ordered Ga₁.₅Al₀.₅O₃ in R3̄, interstitial hydrogen | HSE06 | transition level ε(+/−) measured from the VBM 4.98 eV | transition level ε(+/−) measured down from the CBM 0.31 eV
NiZr₃Ge₃ in C2/m | r2SCAN | density of states at the Fermi level 0.46 per eV per atom
LiSi₂B in P4₂/nmc | r2SCAN | electron polaron coupling constant α 0.167 | electron polaron binding energy 8.9 meV | polaron mass for electrons 0.51 mₑ | hole–LO-phonon Fröhlich coupling αh 0.123 | polaron binding energy for holes 6.5 meV | hole effective mass including the polaron correction 0.27 mₑ
P4̄m2 InGaP₂(100) [zincblende (110)] on top of F4̄3m SiGe(110) | r2SCAN+rVV10 | ideal work of separation 2.54 J/m2 | minimum atom–atom distance between film and substrate 2.26 Å | interface dipole (ID) -0.0457 eV
PdMg₂O₄ in Imma | r2SCAN | splitting of the top two valence bands 0.40 eV
In₂Pd₄LaSr in P6̄m2 | r2SCAN | density of states at the Fermi level 0.46 per eV per atom
TaTiGe₂Sb₂ in P4mm, (100) facet, outermost layer half a plane of TiGeSb, subsurface TaGeSb | r2SCAN | surface energy σ 1.46 J/m2
half-Heusler SnIrNb | r2SCAN (remark: signs depend on the cell's orientation) | ionic part of the EO coefficient r41 -0.93 pm/V
LiCs₂AsO₄ in Cmc2₁ | r2SCAN | wavenumber of the most intense Raman band 817 cm⁻¹ | Raman peak area percent (strongest line) 16 | scattering efficiency of the strongest Raman line 30 ×10⁻⁹ per cm per sr | Raman scattering efficiency integrated over the whole spectrum 180 ×10⁻⁹ per cm per sr | average electronic permittivity εel 2.75
MgFeO₅P in Cc | HSE06 | calculated minimum direct band gap 3.57 eV
amorphous Zr63Ti27Al10 | r2SCAN (remark: a learned potential made the glass) | mass density (ρ) 5.789 g/cm^3 | energy of formation 0.027 eV per atom
a-Si₄₂.₈₆N₅₇.₁₄, substitutional arsenic impurity at the silicon site, mean across sites | HSE06 (remark: this method missed its lab check in oxides; a learned potential made the glass; only 2 of 6 sites gave a value) | vertical level position in the gap measured from EV, charge change +1 to 0 3.80 eV | E_CBM − ε_vert(+1→0) 0.54 eV
Ni6Rh3Sb7Te5 in P31m | r2SCAN | heat of formation -0.31 eV per atom
Pb₂SeI₂ in R3̄m | r2SCAN shifted to the HSE06 gap + spin-orbit coupling | long-wavelength refractive index 3.15 | optical permittivity ε_opt 9.94 | n(589 nm) 4.19 | Δn (long-wavelength limit) 0.141 | optical anisotropy Δn (589 nm) 0.338 | photon energy hν at the 1 per micron onset of direct absorption 1.27 eV
Ti₂VSi₂C₅ in P3m1 | PBEsol | heat of formation -0.02 eV per atom
BiCa₄SbS in I4mm | r2SCAN+rVV10 (remark: has imaginary modes; without LO-TO splitting) | highest optical phonon frequency at Γ 429 cm⁻¹